Computed values

When monoclinic CoGe in C2/m is calculated with DFT-PBEsol, the volume of the conventional unit cell is 205.2 Å³, the number of atoms in the cell is 16 and the volume per atom is 12.82 Å³.